{"formula": "Rb₂WBr₂Cl₄", "sg": "I4/mmm, #139", "xc": "r2SCAN+U+rVV10", "electron effective mass [m₀]": 2.10}
{"formula": "Li₄CuBr₅", "sg": "R3m, #160", "case": "+2% strain applied along the [112̄0] axis", "xc": "hybrid DFT (HSE06)", "unit cell dimension c [Å]": 50.26, "mass per unit volume [g/cc]": 3.280, "average nearest-neighbor distance [Å]": 2.518, "shortest bond length from Cu to its first coordination sphere [Å]": 2.489, "d_max from Cu to its first coordination shell [Å]": 2.511, "⟨ε_⊥⟩ [%]": -0.715}
{"formula": "Rh₂Pt₃Cu₃", "sg": "Immm, #71", "xc": "DFT (r2SCAN)", "DOS at the Fermi level [per eV per atom]": 0.62}
{"formula": "TlPbGaF6", "sg": "P3", "xc": "DFT (r2SCAN)", "frequency of the lowest Γ-point optical mode (negative values denote imaginary frequencies) [1/cm]": 57.96}
{"formula": "ZrTiW₄", "sg": "F4̄3m, #216", "xc": "DFT (r2SCAN)", "ΔE_f [eV per atom]": 0.0}
{"formula": "Cs₆Cu₂Si₂Te₇Se", "sg": "Pm, #6", "xc": "DFT (r2SCAN)", "r2SCAN high-frequency relative permittivity": 4.52}
{"formula": "K(O2)4", "sg": "P1", "xc": "r2SCAN+rVV10", "μ_0M [T]": 0.25}
{"formula": "CsCl-type PuRu", "xc": "DFT (r2SCAN)", "electronic density of states N(E_F) with SO coupling [per eV per atom]": 1.61}
{"formula": "WMoS3Se", "sg": "Pmc21", "case": "sheet, 1 layer", "xc": "r2SCAN+D3(BJ)-ATM", "cleavage energy E_cl [J/m2]": 0.3}
{"formula": "Ti₅WAl₂", "sg": "I4/mmm, #139", "xc": "DFT (r2SCAN)", "electronic density of states N(E_F) with SO coupling [per eV per atom]": 0.47, "E_coh (SOC) [eV per atom]": 5.01}
{"formula": "RbCsKCu₃P₂", "sg": "R3̄m, #166", "case": "SL with (m, n) = (2, 2)", "xc": "DFT (LDA)", "remark": "doubtful: it includes the strain energy of another functional's geometry", "ΔE_f [eV per atom]": -0.3}
{"formula": "Al2SbAs", "sg": "P-4m2", "case": "O on As's site", "xc": "r2SCAN+rVV10 with HSE06 band edges", "remark": "further charges may be stable", "zero-phonon energy for electron capture at a centre of charge 0 [eV]": 0.73, "relaxation energy for electron capture in charge state 0 [eV]": 0.66, "mean energy of the phonons coupled to electron capture by a center of charge 0 [meV]": 17, "HR factor S, lower limit (e⁻ capture, charge state 0)": 38.8, "classical nonradiative multiphonon (NMP) barrier for electron capture in charge state 0 [eV]": 0.00}
{"formula": "Ti₄ZrV₃C₄", "sg": "R3m, #160", "xc": "DFT (PBEsol)", "elastic tensor component C33 [GPa]": 320.1, "elastic tensor component C44 [GPa]": 59.27, "Poisson's ratio (Voigt–Reuss–Hill average)": 0.365, "longitudinal wave velocity of the polycrystalline aggregate [km/s]": 6.424, "transverse wave speed c_T in a polycrystalline solid [km/s]": 2.960, "elastic-constant Debye temperature T_D [K]": 427.4}
{"formula": "GaS₂", "sg": "P1̄, #2", "xc": "r2SCAN+rVV10", "remark": "without LO-TO splitting", "highest-frequency Γ mode without LO–TO splitting [1/cm]": 472}
{"formula": "EuGa₄", "sg": "I4/mmm, #139", "xc": "DFT (PBEsol)", "spin polarization near E_F [%]": 68.36, "largest local magnetic moment (spin contribution) [μ_B]": 6.821}
{"formula": "Bi2OS2", "sg": "P4/nmm", "xc": "rVV10", "frequency of the lowest Γ-point optical mode (negative values denote imaginary frequencies) [1/cm]": 23.91}